| Crystal | Symmetry | Functional | Result |
|---|---|---|---|
| AlAg5Cl8 | I-4m2, No. 119 | r²SCAN+rVV10 | m*_DOS (electrons) 0.50 mₑ; effective conduction band density of states (300 K) 8.8e+18 per cm³; energy separation to the next conduction band 1.69 eV; hole effective mass 2.4 mₑ; mh* (DOS) 6.5 mₑ; effective density of states for holes at T = 300 K 4.2e+20 per cm³ |
| C2H6N6O2 | Cc, No. 9 | r²SCAN+rVV10 | m*_DOS (electrons) 17 mₑ; effective conduction band density of states (300 K) 1.8e+21 per cm³; energy separation to the next conduction band 0.00 eV; hole effective mass 6.1 mₑ; mh* (DOS) 7.2 mₑ; effective density of states for holes at T = 300 K 4.8e+20 per cm³ |
| NaPuWO8S | I-4, No. 82 | r²SCAN | m*_DOS (electrons) 3.4 mₑ; effective conduction band density of states (300 K) 1.5e+20 per cm³; spacing of the two lowest conduction bands in the spin channel of the CBM 0.10 eV; exchange splitting between the conduction band minima of the two spin channels 1.12 eV; hole effective mass 42 mₑ; mh* (DOS) 19 mₑ |
| Na4CdSi2Se6 | C2 | r²SCAN | m*_DOS (electrons) 1.7 mₑ; effective conduction band density of states (300 K) 5.6e+19 per cm³; energy separation to the next conduction band 0.60 eV; hole effective mass 2.2 mₑ; mh* (DOS) 3.2 mₑ; effective density of states for holes at T = 300 K 1.5e+20 per cm³ |